First-principles data

[r2SCAN with HSE06 band edges] Mg₂ZnSeS₂ (space group #36), substitutional lithium impurity at the zinc site, at the defect's most favorable μ limit (remark: further charges may be stable): defect formation energy at mid-gap = 0.13 eV
[r2SCAN+U] TlCuInF₆ (space group #74): Vzz(In) = -5.57 ×10²¹ V/m², EFG asymmetry (In) = 0.68, magnitude of CQ(In) = 104 MHz, highest In NQR frequency = 16.7 MHz